With r2SCAN meta-GGA, we obtain for Na6Be2O5 (space group P42/mnm) an energy above hull of 0.0 meV/atom, a cohesive energy of 4.10 eV/atom and a density of 2.43 g/cm³. Experimentally, Na6Be2O5 (tetragonal) has a density of 2.38 g/cm³.

With r2SCAN meta-GGA, we obtain for Ba4 O9 Ta2 (space group P-3c1, no. 165) an energy above hull of 85 meV/atom, a cohesive energy of 6.46 eV/atom, a density of 6.76 g/cm³ and a formation energy with spin-orbit coupling of -3.146 eV/atom.

With r2SCAN meta-GGA, we obtain for In2 O49 P12 Si2 Ti6 (space group R-3, no. 148) an energy above hull of 0.0 meV/atom, a cohesive energy of 5.81 eV/atom and a density of 3.08 g/cm³.

With r2SCAN+U, we obtain for CsUO3 (space group Pm-3m) an energy above hull of 0.0 meV/atom and a density of 8.22 g/cm³.

Calculations on K1 Mn1 Pu1 Te3 (space group P21/m, no. 11) with r2SCAN+rVV10 yield an energy above hull of 10 meV/atom, a cohesive energy of 3.75 eV/atom, a density of 5.66 g/cm³ and a formation energy with spin-orbit coupling of -1.127 eV/atom.

Calculations on chalcopyrite GaAlP2 with r2SCAN meta-GGA yield an energy above hull of 4 meV/atom, a cohesive energy of 3.93 eV/atom and a density of 3.23 g/cm³.

Calculations on Rb3PrBi2Se6 (space group C2/m) with r2SCAN+rVV10 (remark: 4f levels left out) yield an energy above hull of 1 meV/atom, a density of 5.57 g/cm³ and a formation energy with spin-orbit coupling of -1.237 eV/atom.

Calculations on Cu3Ti3NbO12 (space group R-3) with r2SCAN meta-GGA yield an energy above hull of 53 meV/atom, a cohesive energy of 5.79 eV/atom and a density of 5.12 g/cm³.

Calculations on C2H6N4O4PRb (space group Fdd2) with r2SCAN+rVV10 yield an energy above hull of 21 meV/atom, a cohesive energy of 4.58 eV/atom and a density of 2.41 g/cm³.

With r2SCAN+rVV10, we obtain for I2 K1 (space group I4/mmm, no. 139) an energy above hull of 38 meV/atom, a cohesive energy of 2.38 eV/atom, a density of 3.71 g/cm³ and a formation energy with spin-orbit coupling of -1.092 eV/atom.

Calculations on PdTcO5 (space group P1) with r2SCAN+rVV10 yield an energy above hull of 104 meV/atom, a cohesive energy of 4.61 eV/atom and a density of 4.15 g/cm³.

With r2SCAN+rVV10, we obtain for C20H16 (space group P-1, no. 2) an energy above hull of 277 meV/atom, a cohesive energy of 5.19 eV/atom and a density of 1.33 g/cm³.

With r2SCAN+rVV10, we obtain for C10H11Br3N4NiO (space group P-1, no. 2) an energy above hull of 236 meV/atom, a cohesive energy of 4.66 eV/atom and a density of 2.33 g/cm³.

With r2SCAN+rVV10, we obtain for Fr2 I6 Lu1 Na1 (space group Fm-3m, no. 225) an energy above hull of 4 meV/atom, a density of 5.34 g/cm³ and a formation energy with spin-orbit coupling of -1.622 eV/atom.

Calculations on Fr2 Se3 V1 (space group Cmcm, no. 63) with r2SCAN+rVV10 yield an energy above hull of 20 meV/atom, a density of 5.83 g/cm³ and a formation energy with spin-orbit coupling of -1.233 eV/atom.

With r2SCAN+rVV10, we obtain for Cl6 Na1 Tl1 Zr1 (space group P-31c, no. 163) an energy above hull of 32 meV/atom, a cohesive energy of 3.90 eV/atom, a density of 3.32 g/cm³ and a formation energy with spin-orbit coupling of -1.949 eV/atom.